First-principles data

orthorhombic La₄RuAg₃ (space group Pmm2, #25) | DFT (PBEsol) | cell volume V (Z = 1) 209.4 Å³
wurtzite ZnO (space group P63mc) | PBEsol+D3(BJ) | cell volume V 46.36 Å³ | number of atoms in the cell 4
monoclinic CoNi₂ (space group C2/m, #12) | DFT (PBEsol) | volume of the unit cell 124.3 Å³ | number of formula units Z 4 | volume per atom 10.36 Å³
MgS (space group P42/mnm) | PET-OMat-S (machine-learned potential) | cell volume (Z = 4) 192.5 Å³